Ga6 Lu7 O24 Rb1 Si2 (space group C2) / r2SCANh / ΔHf: -2.99 eV atom⁻¹
C8H8Cl2O4S (space group P-1) / r2SCAN+rVV10 / n(S 3p) per atom summed over filled states: 4.0 / occupied S 3p band centre relative to the VBM: -1.87 eV / n(Cl 3p) per atom summed over filled states: 5.1 / occupied Cl 3p band centre relative to the VBM: -2.86 eV
Sr2Mg4InGa3 (space group P-4m2), neutral In-on-Ga antisite (4-fold site), 30-atom cell / DFT-r2SCAN / D(E) averaged from about 0.4 eV below to about 0.4 eV above EF: 0.485 states/eV per atom
Al1 Ge1 P1 Sr2 (space group P21/m), antisite Ge on the P sublattice, defect formation energy minimized over growth conditions / r2SCAN+rVV10 with HSE06 band edges / defect formation energy of the +1 charge state for EF at the valence band edge: 1.03 eV / defect formation energy of the 0 charge state for EF at the valence band edge: 0.89 eV / defect formation energy of the -1 charge state for EF at the valence band edge: 1.39 eV
C2 Ge1 Sn1 V4 (space group P-6m2) / DFT-r2SCAN / average volume per atom: 12.6 A^3/atom
Pd2 Sn1 Zr1 (space group Fm-3m) / DFT-r2SCAN / pressure derivative of the highest mode frequency: 2.3 cm-1/GPa / Gruneisen parameter of the highest phonon mode: 2.20 / lowest mode Grüneisen parameter γi, excluding modes below 50 cm-1: 2.2 / elastic bulk modulus: 156 GPa
Cu2 S2 Si1 Te2 Zn1 (space group Fmm2) / DFT-r2SCAN (remark: signs depend on the cell's orientation) / piezoelectric coefficient e15: 0.07 C/m2 / piezoelectric coefficient e24: 0.01 C/m2 / piezoelectric coefficient e31: 0.13 C/m2 / piezoelectric coefficient e32: 0.04 C/m2 / piezoelectric coefficient e33: 0.19 C/m2
Cl2 Eu1 F2 Sr1 (space group P4mm) / DFT-r2SCAN / absolute value of eQV_zz/h at the europium nucleus: 22.5 MHz / highest-frequency Eu NQR line: 6.74 MHz / EFG Vzz (F): -0.54 ×10²¹ V/m² / EFG asymmetry (F): 0.35
I8 Rb1 Tl2 U1 (space group P-1) / r2SCAN+U / net magnetic moment μ: 0.00 μB per atom
Cu10 In1 Sr1 (space group Pmmm) / DFT-r2SCAN / density of states at the Fermi level: 0.34 per eV per atom
clathrate-I Ba4Pt3Si20 / DFT-r2SCAN / ΔHf: -0.41 eV atom⁻¹
Bi1 Ir1 P1 (space group P21/c) / DFT-r2SCAN / rms displacement u_rms of Ir along [100] at T = 298 K: 0.055 Å / square root of the b-axis mean-square displacement of Ir at 298 K: 0.054 Å / root mean square atomic displacement (Ir, ∥ c, 298 K): 0.055 Å / rms displacement u_rms of Bi along [100] at T = 298 K: 0.062 Å / square root of the b-axis mean-square displacement of Bi at 298 K: 0.060 Å / root mean square atomic displacement (Bi, ∥ c, 298 K): 0.063 Å
Ba1 Fr1 S4 Sb1 (space group P21/m) / r2SCAN+rVV10 / electron effective mass mn* (density of states): 0.79 m_e / effective density of states in the conduction band at 300 K: 1.8e+19 cm^-3 / E_CB2 − E_CB1: 0.18 eV / mh*: 0.99 m_e / density of states effective mass of holes: 3.5 m_e / effective density of states at the valence band edge at 300 K: 1.7e+20 cm^-3
C19H13BrOS (space group P-1) / DFT-HSE06 / calculated energy band gap: 3.18 eV
Ba1 O6 Sb1 V1 (space group P312) / PET-OMAD-S (machine-learned potential) (remark: without LO-TO splitting) / ω_max(Γ): 670 cm⁻¹
Al1 Na1 Se2 (space group C2), under uniaxial strain of +2.4% in the [010] direction / DFT-r2SCAN (remark: without LO-TO splitting) / ω_max(Γ): 444 cm⁻¹
C22H24Cd2N6O14 (space group P-1) / r2SCAN+SOC / hole-band spin splitting: 0.00 meV / linear spin-splitting coefficient for holes: 0.00 eV Å / CB spin splitting: 0.00 meV / conduction-band spin-splitting coefficient α: 0.00 eV Å
I7 Nb3 Te1 (space group P3m1), interstitial H atom / r2SCAN+rVV10 with HSE06 band edges / number of unpaired electrons (q = +1): 0.00 / number of unpaired electrons (q = 0): 1
Ba2 Pd1 S5 U1 (space group Cmc21) / r2SCAN+rVV10 / density of states at the Fermi level: 0.44 per eV per atom
Ag1 Np1 S5 Sr2 (space group Cmc21) / DFT-r2SCAN / separation of the two highest valence bands in the VBM spin channel: 0.11 eV
Ca1 Ni10 Y1 (space group Pmmm) / DFT-r2SCAN / Ni–Ni nearest-neighbor distance: 2.40 Å / first-neighbor distance r(Y–Ni): 2.80 Å / first-neighbor distance r(Ca–Ni): 2.81 Å
B2 Ba2 Mn1 O6 (space group C2/m), (010)-oriented surface, 8.0-Å-thick slab / DFT-r2SCAN (remark: not the ground state) / surface energy: 0.96 J/m²
H1 K2 S4 Sb1 Zn1 (space group P-1), F substituting for S, 2i site, fractional coordinates 0.22, 0.61, 0.95, in equilibrium with the competing phases the host would decompose into / r2SCAN with HSE06 band edges / defect formation energy of the +1 charge state for EF at the valence band edge: -0.23 eV / defect formation energy of the -1 charge state for EF at the valence band edge: 3.88 eV
Ca3Au4Ge2 (space group C2/m), (110) surface, 8.2 Å film / SOGGA / work function φ: 3.41 eV
Cl3 K2 Tl1 (space group Immm), biaxially strained by +1.5% in the (100) plane, cell otherwise fixed / DFT-HSE06 / calculated direct band gap: 4.968 eV / E_strain: 1.830 meV/atom / average of the two in-plane principal stresses (tension taken as positive): 0.572 GPa
Co2 O10 P3 (space group C2/c) / r2SCAN+U / Néel transition temperature: 63 K / mean-field ordering temperature: 175 K / Weiss temperature θW: 82 K / total magnon bandwidth W_mag: 44 meV / fastest spin-wave speed: 7.4 km s⁻¹
amorphous Si29Te39S32 / DFT-r2SCAN (remark: a learned potential made the glass) / zero-frequency dielectric constant: 7.699
GdRh4B4 (space group P42/nmc) / DFT-r2SCAN / largest spin magnetic moment in an atom-centered sphere: 7.02 μ_B
rock salt ZrAs / r2SCAN+rVV10, for the best-conducting or the mean polarisation (remark: above a zero of ε1 at 1.80 eV that is too damped to count) / lowest plasmon energy for the electric field along the most conductive direction or averaged over directions: 18.70 eV
B6 Co20 Mn3 (space group Fm-3m), (111)-oriented surface, Co termination above Mn / DFT-r2SCAN / work function φ: 4.64 eV
Br1 Cu1 Er1 O6 Te2 (space group P21/c) / DFT-r2SCAN / net magnetic moment excluding 4f moments: 0.00 μB per formula unit
Cs1 Hg2 I6 Na1 (space group R-3) / r2SCAN+rVV10 / average net Bader charge per Cs atom: 0.84 e / average net Bader charge per Na atom: 0.86 e / average net Bader charge per Hg atom: 0.46 e / average net Bader charge per I atom: -0.44 e